Crystal & Space group & Theory & Electronic heat capacity coefficient γ [mJ/(mol K²)] \\
\hline
PdSbAs & Pmn21 & PBEsol+DMFT & 3.582 \\